r2SCAN gives La2Ti4O11 [C2/c] (at 300 K) a lattice thermal conductivity within one 100 nm grain (a) of 1.7 W/(m K), a lattice thermal conductivity within one 100 nm grain (b) of 2.5 W/(m K) and a lattice thermal conductivity within one 100 nm grain (c) of 2.3 W/(m K).

r²SCAN+U gives Tl2Ni(SeO4)2·6H2O [P21/c] an electrons per atom (filled shells, Tl 6s) of 2.0, a band centre from the valence band top (filled shells, Tl 6s) of -2.33 eV, an electrons per atom (filled shells, Tl 6p) of 0.4, a band centre from the valence band top (filled shells, Tl 6p) of -2.45 eV, an electrons per atom (filled shells, Ni 3d) of 8.2 and a band centre from the valence band top (filled shells, Ni 3d) of -1.82 eV.

r²SCAN+rVV10 gives SrHgPaBr6 [P-31c] a site moments (Pa) of 0.97 μB.

HSE06 predicts that HfZrO4 [Cmmm] (+1.5% biaxial strain in the (100) plane, other dimensions held) has a calculated smallest direct gap of 5.102 eV.

r²SCAN+rVV10 with HSE06 band edges predicts that a vacant O site in TiSnO3 [I4/m] (site 8h at 0.05 0.76 0) (remark: further charges may be stable; By its imaginary polar vibration the perfect crystal would distort at 0 K, and these numbers are for the undistorted form) has a unpaired electrons (charge +2) of 0.00, a unpaired electrons (charge +1) of 1 and a unpaired electrons (charge 0) of 0.00.

PBEsol gives BaAuGa2Al [I-4m2] a density of states within about 0.2 eV of the Fermi level of 0.445 states/eV per atom, a shear modulus (Hill average) of 29.36 GPa, a Young's modulus (Hill average) of 76.49 GPa, an elastic constant C11 of 112.7 GPa, an elastic constant C12 of 23.63 GPa and an elastic constant C13 of 53.20 GPa.

r2SCAN gives Zr6CoSi2 [P-62m] a colour CIELAB (L*) of 78, a colour CIELAB (a*) of -2, a colour CIELAB (b*) of 3 and a colour CIELAB (C*) of 4.

r2SCAN predicts that PdAl2 [P-62m] has a density of 5.936 g/cm³, a mean distance to the nearest neighbour of 2.603 Å, a lattice constant a of 7.216 Å, a lattice constant c of 2.984 Å and a shortest distance from Pd to another atom of 2.545 Å.

r2SCAN predicts that La2Ag3ZnAl4 [P-4m2] has a shear modulus of 38.8 GPa, a Young's modulus of 101 GPa, a Poisson ratio of 0.29, a density of 6.11 g/cm³, a hydrostatic bulk modulus of 81.5 GPa and a universal anisotropy index of 0.54.

r2SCAN gives La3RuPt [Pnma] a states at the Fermi level per eV per atom of its element (La 5d) of 0.71, a states at the Fermi level per eV per atom of its element (La 4f) of 0.068, a states at the Fermi level per eV per atom of its element (Ru 4d) of 0.31 and a states at the Fermi level per eV per atom of its element (Pt 5d) of 0.14.

a dielectric-dependent hybrid+SOC predicts that a β-(Al0.75In0.25)2O3/β-(Al0.25Ga0.75)2O3 heterostructure on a (−201) β-(Al0.75In0.25)2O3 substrate has an electron barrier from the first layer into the second of -0.667 eV, a calculated first layer's gap of 6.11 eV and a calculated second layer's gap of 5.36 eV.

r2SCAN gives Sr2AgZn5 [Cmcm] a calculated band gap of 0.00 eV.

r²SCAN+rVV10 gives Rb2Cu2CdCl6 [C2/m] an electron mass (along b) of 0.32 m_e, an electron mass (at 2° from the normal to the ab plane) of 0.42 m_e and an electron mass (at 2° from a) of 0.56 m_e.

r2SCAN predicts that Na3Cd3RuO8 [R-3m] has a resistivity times mean free path along worst axis of 507 ×10⁻¹⁶ Ω m² and a spin polarisation of current of 100 %.

HISS+SOC gives Pb3SnSeTe3 [P4/mmm] (+3% biaxial strain in the (001) plane) a volume of 34.0 Å³/atom.

r2SCAN predicts that La3Ir2Zn4 [C2/m] has a reflectance (450 nm) of 51 %, a reflectance (550 nm) of 48 %, a reflectance (633 nm) of 53 % and a reflectance (650 nm) of 55 %.

LDA predicts that LaZrCo2 [P4/mmm] has a density of states within about 0.2 eV of the Fermi level of 0.882 states/eV per atom.

vdW-DF-cx predicts that the (11-20) surface of MgIr2Sn2 [P-3m1] (8.9 Å film) (remark: doubtful: it includes the strain energy of another functional's geometry) has a surface energy of 1.33 J/m2.

r2SCAN gives Au6In2Ga [P-3m1] an electrons per atom (filled shells, Au 5d) of 9.7, a band centre from the Fermi level (filled shells, Au 5d) of -4.79 eV, an electrons per atom (filled shells, In 5s) of 1.4, a band centre from the Fermi level (filled shells, In 5s) of -5.71 eV, an electrons per atom (filled shells, In 5p) of 2.2 and a band centre from the Fermi level (filled shells, In 5p) of -3.74 eV.

r²SCAN+rVV10 gives TiIrSe4 [C2/m] an absorption of a small sphere in water (400 to 700 nm) of 12 μm²/μm³ and an absorption of a small sphere in water (700 to 1350 nm) of 4.9 μm²/μm³.

LDA+U predicts that C14H26NiO6 [P-1] (remark: doubtful) has a hole mass (harmonic mean over directions) of 4.533 m_e.

r2SCAN gives Ca4NiPt [C2/c] an energy of formation of -0.40 eV/atom.

r2SCAN predicts that antiperovskite Ho3InN has an electrons per atom (filled shells, Ho 5d) of 1.9, a band centre from the Fermi level (filled shells, Ho 5d) of -2.48 eV, an electrons per atom (filled shells, In 5s) of 1.1, a band centre from the Fermi level (filled shells, In 5s) of -6.15 eV, an electrons per atom (filled shells, In 5p) of 2.5 and a band centre from the Fermi level (filled shells, In 5p) of -1.97 eV.

PBEsol gives the Sc6ZnTe2 (10-10) surface [P-62m] (6.7 Å film) a work function of 3.32 eV.

r²SCAN+rVV10 with HSE06 band edges gives a Li-for-Zn substitution in Sr2ZnP2 [Cmc21] (in the growth that favours it most) a formation energy with Fermi level at valence band top (charge 0) of 0.73 eV and a formation energy with Fermi level at valence band top (charge -1) of 0.75 eV.

r2SCAN gives RbSc4As3Te2 [R-3m] a shear modulus of 37 GPa and a Young's modulus of 92 GPa.

r²SCAN+rVV10 predicts that LuH2I [R-3m] has a volume of 16.7 Å³/atom.

r²SCAN+U and HSE06 gives LaNiTeO6 [C2] a largest longitudinal e of 0.61 C/m², a largest longitudinal d of 7.5 pC/N, a largest shear d of 17.0 pC/N, a size of hydrostatic d of 1.8 pC/N, a largest longitudinal g of 46.3 mV m/N and a largest thickness coupling k2 of 1.0 %.

r²SCAN+rVV10 with HSE06 band edges predicts that a vanadium-for-Cu substitution in P-phase Cu2MoS4 (in the growth that favours it most) (remark: further charges may be stable) has a formation energy with Fermi level in mid gap of 2.42 eV.

r2SCAN gives Ag2TiSiO5 [P4/nmm] a bulk modulus of 125 GPa.

r2SCAN predicts that ZrIrPtZn [I-4m2] has a field gradient Vzz (Zr) of -2.52 ×10²¹ V/m², a field gradient's asymmetry (Zr) of 0.00, a quadrupole coupling size (Zr) of 10.7 MHz, a highest NQR line (Zr) of 3.22 MHz, a field gradient Vzz (Zn) of -0.82 ×10²¹ V/m² and a field gradient's asymmetry (Zn) of 0.00.

HSE12s+SOC predicts that Ti3WPd2 [Cmmm] has a density of states within about 0.2 eV of the Fermi level of 0.731 states/eV per atom.